At the PBEsol level, Zr<sub>2</sub>C (dizirconium carbide) (P-3m1, trigonal) shows a unit cell volume of 50.69 Å³ and a number of atoms in the cell of 3.
At the PBE level, Cd<sub>2</sub>HgSe<sub>3</sub> (I-4m2, tetragonal) shows a unit cell volume (Z = 2) of 360.1 Å³.
At the MACE-MPA-0 (machine-learned potential) level, GaAl<sub>2</sub>As<sub>3</sub> (I-4m2, tetragonal) shows a unit-cell volume of 281.9 Å³ and a number of formula units Z of 2.
At the r2SCAN+rVV10 level, Cu<sub>2</sub>Hg<sub>2</sub>CdBe<sub>3</sub>Al<sub>2</sub>Te<sub>10</sub> (C2, monoclinic) shows a unit cell volume of 1102 Å³ and a number of atoms in the cell of 40.
According to PBEsol, Au<sub>5</sub>Zn<sub>4</sub>Al (P4/mmm, tetragonal) has a conventional cell volume of 154.2 Å³ and a number of formula units Z of 1.
At the r2SCAN level, LaCr<sub>4</sub>N<sub>4</sub> (I4/m, tetragonal) shows a unit cell volume of 201.4 Å³, a number of formula units Z of 2 and a volume per atom of 11.19 Å³.
According to PET-MAD-S 1.6 (machine-learned potential), ZnSiN2 (R3m) has a unit cell volume (hexagonal axes, 12 atoms) of 125.3 Å³.
At the PBEsol level, Co<sub>3</sub>NiTe<sub>8</sub> (R-3, rhombohedral) shows a volume of the conventional unit cell (hexagonal axes) of 725.7 Å³ and a number of atoms in the cell of 36.
At the PBEsol level, Ta5VN6 (P-6) shows a unit-cell volume (Z = 1) of 130.9 Å³.
At the SevenNet-l3i5 (machine-learned potential) level, ordered AlP<sub>0.5</sub>As<sub>0.5</sub> (P3m1, trigonal) shows a conventional cell volume (4 atoms) of 88.18 Å³ and a volume per atom of 22.04 Å³.
According to r2SCAN, Hf<sub>2</sub>ZrCN (R3m, rhombohedral) has a unit cell volume (hexagonal axes) of 220.7 Å³, a number of atoms in the cell of 15 and a volume per atom of 14.72 Å³.
At the HSEsol level, BeAl2Se4 (R3m) shows a cell volume V (hexagonal axes) of 437.6 Å³ and a number of atoms in the cell of 21.